A sheet of Nb3MoS8 (Cm) (2 layers) was studied in PBE+D3(BJ), where its cleaving energy equals 0.59 J m-2.

Within PBE+D3(BJ), a 2D form of niobium molybdenum sulfide (NbMoS4) (C2/m) (1 layer thick) is found to have a cleaving energy of 0.57 J m-2.

Within PBE+D3(BJ), a sheet of Pt2SSe3 (P2/m) (1 layer) is found to have a cleaving energy of 0.65 J m-2.

Within PET-OMat-S+D3(BJ) (machine-learned potential), a 2D form of AsI3 (P-31m) (1 layer thick) is found to have a cleaving energy of 0.20 J m-2.

A 2D form of In5GaTe3Se3 (Cm) (1 layer thick) was studied in r2SCAN+D3(BJ), where its cleaving energy equals 0.24 J m-2.

Within DFT (LDA), a 2D form of indium gallium selenide (InGaSe2) (P63mc) (3 ML) is found to have a cleaving energy of 0.16 J m-2.

A 2D form of copper tin oxide (CuSnO2) (P4mm) (1 layer thick) was studied in r2SCAN+D3(BJ), where its cleaving energy equals 0.31 J m-2.

A 2D form of α-GeSe (Pnma) (4 ML) was studied in rev-vdW-DF2, where its cleaving energy equals 0.49 J m-2.

Within MACE-MPA-0+D3(BJ) (machine-learned potential), a sheet of Mo4Se7S (R3m) (2 layers) is found to have a cleaving energy of 0.53 J m-2.

Within DFT (LDA), a 2D form of Mo2Se3Te (Cm) (1 layer thick) is found to have a cleaving energy of 0.24 J m-2.

Within PBE+D3(BJ), a 2D form of W2S3Te (Pmn21) (2 ML) is found to have a cleaving energy of 0.65 J m-2.

A 2D form of WSeS (C2/m) (3 ML) was studied in PBE+D3(BJ), where its cleaving energy equals 0.58 J m-2.

Within DFT (LDA), a 2D form of Mg3ICl5 (P31m) (1 layer thick) is found to have a cleaving energy of 0.08 J m-2.

A 2D form of alpha-SnO (3 ML) was studied in DFT (LDA), where its cleaving energy equals 0.50 J m-2.

Within PBE+D3(BJ), a 2D form of vanadium hafnium sulfide (VHfS4) (P2/m) (2 ML) is found to have a cleaving energy of 0.52 J m-2.

A 2D form of SbGaSe2Te (R3m) (3 ML) was studied in PBE+D3(BJ), where its cleaving energy equals 0.51 J m-2.

A 2D form of VPBr (P63mc) (2 ML) was studied in PBE+D3(BJ), where its cleaving energy equals 0.70 J m-2.

Within SevenNet-0+D3(BJ) (machine-learned potential), a 2D form of CaH4CdO4 (P2/m) (3 ML) is found to have a cleaving energy of 0.42 J m-2.

Within PBE+D3(BJ), a 2D form of BiSbI6 (P312) (2 ML) is found to have a cleaving energy of 0.21 J m-2.

Within rVV10, a 2D form of MnCrAl2O4Cl4 (Fmm2) (1 layer thick) is found to have a cleaving energy of 0.29 J m-2.

Within DFT (LDA), a 2D form of BiSbSeTe2 (R3m) (2 ML) is found to have a cleaving energy of 0.37 J m-2.

A 2D form of hafnium zirconium titanium sulfide (HfZr2TiS8) (Amm2) (1 layer thick) was studied in PBE+D3(BJ), where its cleaving energy equals 0.37 J m-2.

A sheet of Bi2Sb2SeTe5 (Pm) (3 layers) was studied in PET-OMat-S+D3(BJ) (machine-learned potential), where its cleaving energy equals 0.40 J m-2.

Within rev-vdW-DF2, a 2D form of copper aluminum selenide (CuAlSe2) (Amm2) (2 ML) is found to have a cleaving energy of 0.34 J m-2.

Within MACE-MPA-0+D3(BJ) (machine-learned potential), a 2D form of In4Se3S (Cm) (1 layer thick) is found to have a cleaving energy of 0.28 J m-2.

A 2D form of gold gallium sulfide (AuGaS2) (R3m) (1 layer thick) was studied in PBE+D3(BJ), where its cleaving energy equals 0.46 J m-2.

A 2D form of α-TiNBr (1 layer thick) was studied in MACE-MPA-0+D3(BJ) (machine-learned potential), where its cleaving energy equals 0.26 J m-2.

A sheet of NiPS3 (C2/m) (2 layers) was studied in PBE+D3(BJ) (remark: not the ground state), where its cleaving energy equals 0.39 J m-2.

Within DFT (LDA), a 2D form of As2Se3 (R-3m) (3 ML) is found to have a cleaving energy of 0.32 J m-2.

A 2D form of tungsten molybdenum sulfide (WMoS4) (Pmmn) (1 layer thick) was studied in MACE-MPA-0+D3(BJ) (machine-learned potential), where its cleaving energy equals 0.52 J m-2.

A 2D form of TiOBr (Pmmn) (2 ML) was studied in PBE+D3(BJ), where its cleaving energy equals 0.37 J m-2.

A sheet of α-MoO3 (Pnma) (1 layer) was studied in rev-vdW-DF2, where its cleaving energy equals 0.28 J m-2.